First-principles data

V2O5 in C2/m; HSE06+D3; HSE06 bulk modulus: 64 GPa; shear modulus calculated with the HSE06 hybrid functional: 32 GPa; Young's modulus E from the HSE06 hybrid functional: 82 GPa [lab value: V2O5 (Pmmn): bulk modulus 50 GPa]